Simulation summary

| compound | symmetry | functional | result |
|---|---|---|---|
| SnGe5Te6 | Pm | PET-MAD-S 1.6 (machine-learned potential) | unit-cell volume (Z = 1) 346.6 Å³ |
| HfSi2C3 | R3m | DFT-PBE | volume of the unit cell (hexagonal axes, Z = 3) 209.9 Å³; volume per atom 11.66 Å³ |